{"formula": "LiBaBi", "sg": "P-6m2", "xc": "r2SCAN+rVV10", "cell volume (Z = 1) [Å³]": 99.63}
{"formula": "LiFe₃C", "sg": "Pm-3m", "xc": "r2SCAN", "remark": "doubtful", "cell volume V (Z = 1) [Å³]": 57.66}
{"formula": "chalcopyrite-type BeSiP₂", "xc": "r2SCAN+rVV10", "cell volume V (16 atoms) [Å³]": 265.6}
{"formula": "LiGaTe₂ (lithium gallium telluride)", "sg": "R3m", "xc": "PBE", "unit cell volume (hexagonal axes, Z = 3) [Å³]": 367.5, "volume per atom [Å³]": 30.63}
{"formula": "Sr₄ZnO₅", "sg": "I4/mmm", "xc": "PBEsol", "volume of the unit cell [Å³]": 312.5, "number of formula units Z": 2}
{"formula": "CoAsP", "sg": "P2₁/c", "xc": "HSE06", "volume of the conventional unit cell [Å³]": 164.9, "number of atoms in the cell": 12}
{"formula": "BiCdInBr₆", "sg": "P-31c", "xc": "r2SCAN+rVV10", "cell volume [Å³]": 627.3, "number of atoms in the cell": 18, "volume per atom [Å³]": 34.85}
{"formula": "Li2Al2SeS3", "sg": "C2", "xc": "HISS", "unit cell volume (16 atoms) [Å³]": 325.8, "volume per atom [Å³]": 20.36}
{"formula": "ScCo2Si2", "sg": "I4/mmm", "xc": "PBEsol", "unit cell volume [Å³]": 132.4, "number of atoms in the cell": 10, "volume per atom [Å³]": 13.24}
{"formula": "GeSiC₂", "sg": "P3m1", "xc": "PET-OMat-S (machine-learned potential)", "cell volume V [Å³]": 186.0, "number of formula units Z": 4, "volume per atom [Å³]": 11.62}
{"formula": "stannite copper zinc germanium selenide", "xc": "PBEsol", "unit cell volume (16 atoms) [Å³]": 343.4, "volume per atom [Å³]": 21.46}
{"formula": "Pt₃ZnPbSb", "sg": "Cm", "xc": "PBEsol", "unit cell volume (48 atoms) [Å³]": 927.9, "volume per atom [Å³]": 19.33}